Calculations on a (1-10)-oriented surface of triclinic SnBeMg15Si15As24P8 (space group P1) with r2SCAN yield a surface energy σ of 0.78 J/m2. With r2SCAN, we obtain for a random alloy of Hf2Ge0.25Si0.75 (space group I4/mcm) a heat of formation of -0.77 eV atom⁻¹. With PBEsol, we obtain for Nb5As4 (space group I4/m) a mean atomic volume of 18.2 Å³/atom. Calculations on monoclinic terbium orthotantalate (space group P2/c) (for T = 300 K) with r2SCAN yield a frequency ω at which the normalized cumulative κL reaches 50% of 64 cm-1 and a frequency ω at which the normalized cumulative κL reaches 90% of 265 cm-1. Calculations on hexagonal Pt3Pa (space group P6_3/mmc) with r2SCAN yield a heat of formation of -1.09 eV atom⁻¹. Calculations on Y6CrSi2S14 (space group P1) with r2SCAN yield a distance to the convex hull of 0.0 meV/atom, a cohesive energy of the solid of 5.29 eV atom⁻¹ and a mass per unit volume of 3.80 g cm⁻³. With r²SCAN+U, we obtain for eldfellite-type NaVS2O8 (for T = 300 K) a median speed of heat-carrying phonons of 2.8 km s⁻¹. With r2SCAN, we obtain for orthorhombic Ni6Fe2Cr (space group Fmmm) a shear modulus G of 93.0 GPa, a Young modulus of 240 GPa, a ν of 0.29, a mass per unit volume of 8.63 g cm⁻³, a bulk modulus of elasticity of 189 GPa and a universal anisotropic index of 1.1.